* tetragonal Sc2FeAuC (space group P4/mmm): DFT (r2SCAN) principal component of the electric field gradient at the carbon site -1.71 ×10²¹ V/m², EFG asymmetry (C) 0.00
* trigonal CaBiInCl6 (space group P-31c): r2SCAN+rVV10 principal component of the electric field gradient at the calcium site 0.35 ×10²¹ V/m², EFG asymmetry (Ca) 0.00, magnitude of the Ca quadrupole coupling constant 0.345 MHz, highest nuclear quadrupole resonance frequency of calcium 0.074 MHz, principal component of the electric field gradient at the bismuth site 2.54 ×10²¹ V/m², EFG asymmetry (Bi) 0.00
* SrZnOS (space group Pbca): DFT (r2SCAN) principal component of the electric field gradient at the strontium site -8.47 ×10²¹ V/m², EFG asymmetry (Sr) 0.15, magnitude of the Sr quadrupole coupling constant 62.5 MHz, highest nuclear quadrupole resonance frequency of strontium 10.4 MHz, principal component of the electric field gradient at the zinc site -5.94 ×10²¹ V/m², EFG asymmetry (Zn) 0.40
* tetragonal LaFeB (space group P4/nmm): r2SCAN+rVV10 principal component of the electric field gradient at the boron site 0.15 ×10²¹ V/m², EFG asymmetry (B) 0.00, magnitude of the B quadrupole coupling constant 0.149 MHz, highest nuclear quadrupole resonance frequency of boron 0.075 MHz
* Ba4InBi4 (space group P42/nmc): r2SCAN+rVV10 principal component of the electric field gradient at the barium site -3.24 ×10²¹ V/m², EFG asymmetry (Ba) 0.51, magnitude of the Ba quadrupole coupling constant 18.5 MHz, highest nuclear quadrupole resonance frequency of barium 9.64 MHz, principal component of the electric field gradient at the indium site 1.13 ×10²¹ V/m², EFG asymmetry (In) 0.00
* rhombohedral V2InC (space group R-3m): DFT (r2SCAN) principal component of the electric field gradient at the vanadium site 0.73 ×10²¹ V/m², EFG asymmetry (V) 0.29, magnitude of the V quadrupole coupling constant 0.918 MHz, highest nuclear quadrupole resonance frequency of vanadium 0.195 MHz, principal component of the electric field gradient at the indium site -21.9 ×10²¹ V/m², EFG asymmetry (In) 0.09
* RbScAs2O7 (space group P21/c): DFT (r2SCAN) principal component of the electric field gradient at the rubidium site -2.39 ×10²¹ V/m², EFG asymmetry (Rb) 0.68, magnitude of the Rb quadrupole coupling constant 7.71 MHz, highest nuclear quadrupole resonance frequency of rubidium 4.14 MHz, principal component of the electric field gradient at the scandium site 1.18 ×10²¹ V/m², EFG asymmetry (Sc) 0.15
* SrZrSi3O9 (space group P-6c2): DFT (r2SCAN) principal component of the electric field gradient at the strontium site 6.68 ×10²¹ V/m², EFG asymmetry (Sr) 0.00, magnitude of the Sr quadrupole coupling constant 49.3 MHz, highest nuclear quadrupole resonance frequency of strontium 8.21 MHz, principal component of the electric field gradient at the zirconium site 0.82 ×10²¹ V/m², EFG asymmetry (Zr) 0.00
* monoclinic Ba2Ca3Au2 (space group C2/m): DFT (r2SCAN) principal component of the electric field gradient at the barium site -8.28 ×10²¹ V/m², EFG asymmetry (Ba) 0.21, magnitude of the Ba quadrupole coupling constant 47.2 MHz, highest nuclear quadrupole resonance frequency of barium 23.8 MHz
* tetragonal ScMn2Ni9 (space group P4/mmm): DFT (r2SCAN) principal component of the electric field gradient at the scandium site -0.05 ×10²¹ V/m², EFG asymmetry (Sc) 0.00, magnitude of the Sc quadrupole coupling constant 0.268 MHz, highest nuclear quadrupole resonance frequency of scandium 0.058 MHz, principal component of the electric field gradient at the manganese site -0.37 ×10²¹ V/m², EFG asymmetry (Mn) 0.00
* orthorhombic VCo2Pt3 (space group Cmmm): DFT (r2SCAN) principal component of the electric field gradient at the vanadium site -2.15 ×10²¹ V/m², EFG asymmetry (V) 0.51, magnitude of the V quadrupole coupling constant 2.71 MHz, highest nuclear quadrupole resonance frequency of vanadium 0.565 MHz
* trigonal KNaRuCl6 (space group P-31c): r2SCAN+rVV10 principal component of the electric field gradient at the potassium site -0.43 ×10²¹ V/m², EFG asymmetry (K) 0.55, magnitude of the K quadrupole coupling constant 0.632 MHz, highest nuclear quadrupole resonance frequency of potassium 0.332 MHz, principal component of the electric field gradient at the sodium site 0.42 ×10²¹ V/m², EFG asymmetry (Na) 0.13